{"compound": "K2CoP4O12", "space_group": "Cc, #9", "method": "r2SCAN+U", "Bader volume averaged over K sites [Å3]": 20.2, "Bader volume averaged over Co sites [Å3]": 9.5, "Bader volume averaged over P sites [Å3]": 2.9, "Bader volume averaged over O sites [Å3]": 16.2}
{"compound": "CuNiMnTe3", "space_group": "P21/m", "method": "r2SCAN+rVV10", "dNN(Ni–Te) [Å]": 2.51, "Cu–Cu nearest-neighbor distance [Å]": 2.58, "dNN(Cu–Te) [Å]": 2.59, "dNN(Mn–Te) [Å]": 2.68}
{"compound": "Tl2OsI2Br4", "space_group": "C2/m, #12", "method": "r2SCAN+rVV10", "calculated bandgap [eV]": 0.10}
{"compound": "Ag6Au5In", "space_group": "Immm, #71", "method": "r2SCAN", "4d-projected local density of states at the Fermi level per eV per silver atom": 0.046, "5d-projected local density of states at the Fermi level per eV per gold atom": 0.074, "5s-projected local density of states at the Fermi level per eV per indium atom": 0.13, "5p-projected local density of states at the Fermi level per eV per indium atom": 0.48}
{"compound": "HgPdO2", "space_group": "P2_1/c, #14", "method": "DD-r2SCANH with spin-orbit coupling", "calculated bandgap [eV]": 2.16}
{"compound": "trigonal CaSb2O6(10-12)/orthorhombic GeAsSe(001) interface", "method": "r2SCAN+rVV10 with HSE06 band edges", "valence band offset of the film with respect to the substrate [eV]": -1.79, "conduction band offset of the film with respect to the substrate [eV]": 0.741}
{"compound": "NaErO2", "space_group": "C2/c", "system": "Cr on Er's site, site 4e at 0 0.31 0.25", "method": "r2SCAN with HSE06 band edges", "remark": "4f levels left out", "(3+/2+) triple donor level above the valence band [eV]": 0.55, "(3+/2+) triple donor level below the conduction band [eV]": 5.32, "(2+/+) double donor level above the valence band [eV]": 1.12, "(2+/+) double donor level below the conduction band [eV]": 4.75, "(+/0) donor level above the valence band [eV]": 1.81, "(+/0) donor level below the conduction band [eV]": 4.06}
{"compound": "Y2Pt4Zn3Ga", "space_group": "P-4m2, #115", "method": "r2SCAN", "remark": "metallic, and in good metals electrons carry most of the heat", "K/μ": 5.34, "speed of sound (longitudinal) [km/s]": 3.87, "shear-wave speed cs [km/s]": 1.50, "vm [km/s]": 1.70, "T_Debye [K]": 193, "glass limit of κ_lat [W m-1 K-1]": 0.55}
{"compound": "ZrAg2", "space_group": "I4/mmm, #139", "method": "r2SCAN", "main component Vzz of the EFG tensor at Zr [×10²¹ V/m²]": 4.55, "asymmetry parameter of the electric field gradient at Zr": 0.00, "magnitude of e²qQ/h at the Zr site [MHz]": 19.4, "Zr NQR frequency ν_NQR (highest line) [MHz]": 5.81, "main component Vzz of the EFG tensor at Ag [×10²¹ V/m²]": -0.06, "asymmetry parameter of the electric field gradient at Ag": 0.00}
{"compound": "La2MgRh4As3", "space_group": "P-4m2", "method": "r2SCAN", "main component Vzz of the EFG tensor at La [×10²¹ V/m²]": 5.00, "asymmetry parameter of the electric field gradient at La": 0.15, "magnitude of e²qQ/h at the La site [MHz]": 24.9, "La NQR frequency ν_NQR (highest line) [MHz]": 5.32, "main component Vzz of the EFG tensor at Mg [×10²¹ V/m²]": -0.24, "asymmetry parameter of the electric field gradient at Mg": 0.00}
{"compound": "Cs2YbMgBi2", "space_group": "P-4m2, #115", "method": "r2SCAN+rVV10", "energy above the ground-state hull [meV atom⁻¹]": 0.0, "cohesion energy [eV atom⁻¹]": 2.54, "density [g cm⁻³]": 6.03, "formation energy per atom including spin-orbit coupling [eV atom⁻¹]": -0.730}
{"compound": "CaMn4Ge6", "space_group": "I-42m, #121", "method": "r2SCAN", "electronic DOS at the Fermi energy [per eV per atom]": 0.33}
{"compound": "LiAsSeS", "space_group": "Pm, #6", "method": "r2SCAN + SOC", "spin-orbit-induced spin splitting in the valence band [meV]": 82, "CB spin splitting [meV]": 120}
{"compound": "Sn4SeS3", "space_group": "Pm", "method": "r2SCAN+rVV10 and r2SCAN", "second-order elastic constant C46 [GPa]": 0.2}
{"compound": "Hf2B2C", "space_group": "P6_3/mmc, #194", "method": "r2SCAN", "ρ(300 K) for 8 nm × 8 nm wire from r2SCAN [micro-ohm cm]": 22.8}
{"compound": "Ag2GeTeS2", "space_group": "Cmc2_1, #36", "method": "r2SCAN", "enthalpy of formation [eV atom⁻¹]": -0.22}